Simulation summary

r²SCAN run on tetragonal La2Pd4CuSi3 in P-4m2 finished: elastic stiffness constant C11 = 190 GPa, elastic stiffness constant C12 = 71.2 GPa, elastic stiffness constant C13 = 111 GPa, elastic stiffness constant C33 = 174 GPa, elastic stiffness constant C44 = 43.2 GPa, elastic stiffness constant C66 = 16.3 GPa
r2SCAN+rVV10 run on tetragonal SrMnC in P4/nmm finished: elastic stiffness constant C11 = 181 GPa, elastic stiffness constant C12 = 50.5 GPa, elastic stiffness constant C13 = 20.2 GPa, elastic stiffness constant C33 = 106 GPa, elastic stiffness constant C44 = 11.6 GPa, elastic stiffness constant C66 = 88.0 GPa